First-principles data

| Formula | measured | Functional | Remark | Result |
|---|---|---|---|---|
| rhombohedral LiRhO2(0001) deposited on orthorhombic BaI2(001) | - | r2SCAN+rVV10 with HSE06 band edges | - | valence offset (film less substrate) -0.0839 eV; conduction offset (film less substrate) -0.598 eV |
| I-42m Ag2ZnSnS4(001) on Amm2 KNbO3(100) | - | r2SCAN+rVV10 with HSE06 band edges | - | valence offset (film less substrate) 2.08 eV; conduction offset (film less substrate) 0.11 eV |
| hexagonal AlN(10-10) deposited on orthorhombic AlGaN2(010) [wurtzite (10-10)] | - | r2SCAN+rVV10 with HSE06 band edges | - | valence offset (film less substrate) -0.450 eV; conduction offset (film less substrate) 0.805 eV |
| tetragonal Th2N2Te(103) deposited on tetragonal CdZnTe2(112) [zincblende (110)] | - | r2SCAN+rVV10 with HSE06 band edges | - | valence offset (film less substrate) -0.18 eV; conduction offset (film less substrate) 0.34 eV |
| Pnna BiNbO4(010) on P63/mmc Na3P(0001) | - | r2SCAN+rVV10 with HSE06 band edges | - | valence offset (film less substrate) -2.10 eV |
| cubic GaAs(111)B deposited on cubic AlAs(111)A, coincidence cell 3 | the interface of AlAs with GaAs: valence band offset = 0.4 eV (in size, (110) face, GaAs grown on AlAs at 580 C, XPS) | r2SCAN+rVV10 with HSE06 band edges | not checked against measurements | valence offset (film less substrate) 0.68 eV |
| cubic InAs(110) deposited on tetragonal Dy2O2Te(103) | - | r2SCAN+rVV10 with HSE06 band edges | 4f levels left out | valence offset (film less substrate) 0.33 eV; conduction offset (film less substrate) -1.05 eV |
| R3m GeTe(11-20) on Fm-3m SrO(100) | - | r2SCAN+rVV10 with HSE06 band edges | - | valence offset (film less substrate) 0.718 eV; conduction offset (film less substrate) -3.35 eV |
| P-31m CdAs2O6(10-12) on Pnma Mg2SiO4(010) | - | r2SCAN+rVV10 with HSE06 band edges | - | valence offset (film less substrate) -0.111 eV; conduction offset (film less substrate) -2.67 eV |
| orthorhombic LaGaO3(100) deposited on perovskite NdScO3(100) | - | r2SCAN+rVV10 with HSE06 band edges | 4f levels left out | valence offset (film less substrate) -0.0987 eV; conduction offset (film less substrate) -0.714 eV |
| rhombohedral ZnCO3(10-14) deposited on rock-salt CdO(100) | - | r2SCAN+rVV10 with HSE06 band edges | - | valence offset (film less substrate) -1.89 eV; conduction offset (film less substrate) 3.07 eV |
| P4mm BaTiO3(100) on Fd-3m Si(110), fit 3 | - | r2SCAN+rVV10 with HSE06 band edges | - | valence offset (film less substrate) -2.46 eV; conduction offset (film less substrate) -0.289 eV |
| rhombohedral RbSmO2(10-14) deposited on tetragonal CuGaS2(110) | - | r2SCAN+rVV10 with HSE06 band edges | 4f levels left out | valence offset (film less substrate) -0.673 eV; conduction offset (film less substrate) 2.03 eV |
| trigonal Ag2BaS2(0001) deposited on cubic AgCl(111) | - | r2SCAN+rVV10 with HSE06 band edges | - | valence offset (film less substrate) 0.25 eV; conduction offset (film less substrate) -0.12 eV |
| P42/mnm MgH2(110) on P63/mmc MoSe2(0001) | - | r2SCAN+rVV10 with HSE06 band edges | - | valence offset (film less substrate) -1.91 eV; conduction offset (film less substrate) 1.57 eV |
| tetragonal PrOI(001) deposited on cubic LaAlO3(110) | - | r2SCAN+rVV10 with HSE06 band edges | 4f levels left out | valence offset (film less substrate) 0.60 eV; conduction offset (film less substrate) 0.06 eV |
| C2/c Bi2Se3O10(100) on Pnma BiF3(101) | - | r2SCAN+rVV10 with HSE06 band edges | - | valence offset (film less substrate) 0.42 eV |
| tetragonal Ag4SiO4(110) deposited on orthorhombic Ag2SiO3(010) | - | r2SCAN+rVV10 with HSE06 band edges | - | valence offset (film less substrate) 0.43 eV; conduction offset (film less substrate) 0.21 eV |
| cubic CdS(110) deposited on tetragonal AlInP2(100) [zincblende (110)] | - | r2SCAN+rVV10 with HSE06 band edges | - | valence offset (film less substrate) -0.911 eV; conduction offset (film less substrate) -0.987 eV |
| P63/mmc ScAl3C3(0001) on R-3m KTbS2(0001) | - | r2SCAN+rVV10 with HSE06 band edges | 4f levels left out | valence offset (film less substrate) 2.37 eV; conduction offset (film less substrate) -0.04 eV |
| cubic NaCl(110) deposited on α-SrUO4(11-20) | - | r2SCAN+rVV10 with HSE06 band edges | - | valence offset (film less substrate) 0.267 eV; conduction offset (film less substrate) 3.59 eV |
| tetragonal PtS(101) deposited on rhombohedral Al2O3(01-12) | - | r2SCAN+rVV10 with HSE06 band edges | - | valence offset (film less substrate) 2.57 eV; conduction offset (film less substrate) -4.06 eV |
| cubic InP(110) deposited on tetragonal ZnSnAs2(110) | - | r2SCAN+rVV10 with dielectric-dependent hybrid r2SCAN band edges | not checked against measurements | valence offset (film less substrate) -0.54 eV; conduction offset (film less substrate) 0.37 eV |
| cubic BaZrO3(110) deposited on β-PbF2(110), coincidence cell 2 | - | r2SCAN+rVV10 with HSE06 band edges | - | valence offset (film less substrate) 1.10 eV; conduction offset (film less substrate) 0.353 eV |
| tetragonal CaMoO4(001) deposited on aragonite-type LaBO3(101) | - | r2SCAN+rVV10 with HSE06 band edges | - | valence offset (film less substrate) -0.53 eV; conduction offset (film less substrate) -2.44 eV |
| perovskite CaSnO3(100) deposited on orthorhombic HfGeTe4(010) | - | r2SCAN+rVV10 with HSE06 band edges | - | valence offset (film less substrate) -3.51 eV; conduction offset (film less substrate) 0.04 eV |
| Fd-3m MgAl2O4(110) on Pm-3m RbGeI3(110) | - | r2SCAN+rVV10 with HSE06 band edges | - | valence offset (film less substrate) -5.33 eV; conduction offset (film less substrate) 1.58 eV |
| tetragonal BiOCl(001) deposited on orthorhombic MgB7(010) | - | r2SCAN+rVV10 with HSE06 band edges | - | valence offset (film less substrate) -2.49 eV; conduction offset (film less substrate) -1.28 eV |
| cubic ZnSe(110) deposited on cubic GaP(110) | - | r2SCAN+rVV10 | - | valence offset (film less substrate) -0.37 eV |
| I-42d AgAlTe2(103) on I-42d CuInTe2(103), fit 2 | - | r2SCAN+rVV10 | not checked against measurements | valence offset (film less substrate) -0.52 eV; conduction offset (film less substrate) 0.77 eV |
| tetragonal NbO2(100) deposited on tetragonal MgF2(100) | - | r2SCAN+rVV10 with HSE06 band edges | - | valence offset (film less substrate) 6.21 eV; conduction offset (film less substrate) -1.90 eV |
| tetragonal CdSnAs2(100) deposited on tetragonal InGaSb2(001) [zincblende (100)], coincidence cell 3 | - | r2SCAN+rVV10 with HSE06 band edges | not checked against measurements | valence offset (film less substrate) -0.40 eV; conduction offset (film less substrate) -0.32 eV |